HfZrTi$_2$Ge$_2$ (space group P4mm), superlattice with 1/1 periodicity; PBEsol+DMFT; electronic specific heat coefficient C$_{el}$/T 14.484 mJ/(mol K²)